DFT results

CaCuO2 in P4/mmm
functional: LDA
unit-cell volume: 44.61 Å³
number of formula units Z: 1
volume per atom: 11.15 Å³

Ti2FeCo in P4/mmm, no. 123
functional: r2SCAN
unit-cell volume (4 atoms): 53.04 Å³